First-principles data

We ran r2SCAN meta-GGA on O₂Rb₂Sn [P2₁2₁2₁] and found that its specific isochoric heat capacity c_v at T = 298 K is 0.348 J/g·K.

We ran DD-RSH-CAM on C on O's site in Ag2SiO3 [P212121] (site 4a at 0.2 0.65 0.71) and found that its (+/0) level relative to the valence band maximum is 0.78 eV, its (+/0) level's depth below the conduction band minimum is 2.37 eV, its (0/-) level relative to the valence band maximum is 2.43 eV and its (0/-) level's depth below the conduction band minimum is 0.72 eV.

When CuGa₂NiSr₂ [Ibam] is calculated with r2SCAN meta-GGA, the strontium 4d density of states at the Fermi energy per eV per strontium atom is 0.68, the nickel 3d density of states at the Fermi energy per eV per nickel atom is 0.71, the copper 3d density of states at the Fermi energy per eV per copper atom is 0.12, the gallium 4s density of states at the Fermi energy per eV per gallium atom is 0.040 and the gallium 4p density of states at the Fermi energy per eV per gallium atom is 0.81.

When CeCs₂Ge₃O₉ [P6₃/m] is calculated with r2SCAN meta-GGA, the energy above the convex hull is 0.0 meV atom⁻¹, the cohesive energy E_c is 5.13 eV per atom and the calculated density is 4.69 g/cm^3.

We ran r2SCAN meta-GGA on AuGaS2 [Cc] and found that its calculated E_g (nonpolar reference) is 1.14 eV.

We ran r2SCAN meta-GGA on neutral interstitial arsenic in As₂In₆P₃Sb [Pm] (24-atom supercell) and found that its largest displacement magnitude among host-lattice atoms is 1.358 Å.

We ran GGA-PBEsol on the (10-10) surface of Y3PBi2 [P-3m1] (14.6 Å film) and found that its average nearest-neighbor distance is 2.886 Å, its film thickness (nucleus to nucleus) is 13.90 Å and its smallest interatomic separation is 2.611 Å.

We ran r2SCAN+rVV10 on Cu₂S₄V [P-42m] and found that its incompressibility is 29 GPa.

We ran r2SCAN+rVV10 on hexagonal CdS (10-10) covered by FeCo (110) and found that its shortest interatomic distance across the interface is 2.30 Å and its interfacial dipole is 0.36 eV.

When a statistically disordered mixed crystal of CdₓZn₁₋ₓSe (x = 0.257) [F-43m] is calculated with HSE06 hybrid DFT, the calculated energy gap is 2.1 eV.

We ran SevenNet-0 (machine-learned potential) on Al₃As₃Bi₂In₂ [Imm2] and found that its V/N is 29 Å3/atom.

When ordered Sn₀.₆Si₀.₃Ge₀.₁ [R3m] is calculated with PBEsol+D3 (remark: doubtful: it includes the strain energy of another functional's geometry), the E_f is 0.1 eV per atom.

When Ag₃Br₂S₂ [C2/m] is calculated with r2SCAN meta-GGA, the E_f is -0.3 eV per atom.

We ran HISS on CZn₂ [P6₃/mmc] and found that its softest optical mode frequency at q = 0 (negative if unstable) is -37.36 cm^-1.

We ran r2SCAN meta-GGA on AuSb2 on Ge(110) and found that its interface energy per unit area is 0.55 J m⁻².

When rhombohedral FeLaO₃ [R-3c] is calculated with r2SCAN+U, the average atomic basin volume of lanthanum from Bader analysis is 17.6 Å3, the average atomic basin volume of iron from Bader analysis is 7.2 Å3 and the average atomic basin volume of oxygen from Bader analysis is 12.0 Å3.

We ran r2SCAN meta-GGA on Cr₂F₈Mo [C2/m] and found that its site-averaged Cr spin moment (incl. induced contributions) is 3.46 μB and its site-averaged Mo spin moment (incl. induced contributions) is 2.91 μB.

We ran r2SCAN meta-GGA on Al₂Ba₃LaO₈ [P2/c] and found that its energy above the convex hull is 87 meV atom⁻¹, its cohesive energy E_c is 5.94 eV per atom and its calculated density is 5.19 g/cm^3.

When CrO₆TbTe [P-31c] is calculated with r2SCAN+U, the Tb c-axis RMS displacement at 298 K is 0.060 Å, the rms displacement of Tb perpendicular to c at 298 K is 0.071 Å, the Cr c-axis RMS displacement at 298 K is 0.068 Å, the rms displacement of Cr perpendicular to c at 298 K is 0.054 Å, the Te c-axis RMS displacement at 298 K is 0.059 Å and the rms displacement of Te perpendicular to c at 298 K is 0.051 Å.

We ran PET-OMat-S (machine-learned potential) on Mg3Sc4Ta [P4/mmm] and found that its C44 is 47.28 GPa, its Poisson's ratio (Hill) is 0.306, its longitudinal wave velocity of the polycrystalline aggregate is 4.654 km/s, its S-wave velocity of the polycrystalline material is 2.461 km/s and its θ_D from the mean sound velocity is 289.3 K.

When Ag₃AsSe₄ [I-42m] is calculated with r2SCAN+rVV10, the V_zz(As) is 0.35 ×10²¹ V/m², the asymmetry parameter η of the As EFG tensor is 0.00, the magnitude of C_Q(As) is 2.65 MHz, the maximum arsenic nuclear quadrupole resonance (NQR) frequency is 1.33 MHz, the V_zz(Se) is 45.1 ×10²¹ V/m² and the asymmetry parameter η of the Se EFG tensor is 0.05.

We ran BEEF-vdW on AuInNi₂ [I-4m2] and found that its density of states within about 0.2 eV of the Fermi energy is 0.632 states/eV per atom, its mean Fermi velocity ⟨v_F⟩ is 4.551 10⁵ m/s, its free-carrier plasma energy averaged over all directions is 5.108 eV, its in-plane Drude plasma frequency is 4.614 eV, its ω_p ∥ c is 5.976 eV and its product of resistivity and electron mean free path, averaged over directions is 10.27 10⁻¹⁶ Ω m².

When S₂SnTe₃Y₆ [C2/m] is calculated with r2SCAN+rVV10, the V_zz(S) is 0.35 ×10²¹ V/m², the asymmetry parameter η of the S EFG tensor is 0.45, the magnitude of C_Q(S) is 0.595 MHz and the maximum sulfur nuclear quadrupole resonance (NQR) frequency is 0.308 MHz.

When TlAl(SO4)2 [P-3m1] is calculated with r2SCAN meta-GGA, the slope of E_g versus pressure is 186 meV/GPa, the calculated derivative of the band gap with respect to ln V is -6.40 eV, the calculated change in the smallest direct energy gap per unit volumetric strain is -6.40 eV and the bulk modulus is 34.5 GPa.